{"compound": "orthorhombic Al2BaSe2S2", "space_group": "#66", "method": "r²SCAN+rVV10", "gap slope with pressure [meV/GPa]": -29.3, "calculated gap slope with log volume [eV]": 1.03, "calculated least direct gap slope with log volume [eV]": 1.03, "hydrostatic bulk modulus [GPa]": 35.0}
{"compound": "triclinic Au2PdF6", "space_group": "#2", "method": "r²SCAN+rVV10", "gap slope with pressure [meV/GPa]": -38.0, "calculated gap slope with log volume [eV]": 1.59, "calculated least direct gap slope with log volume [eV]": 0.83, "hydrostatic bulk modulus [GPa]": 41.9}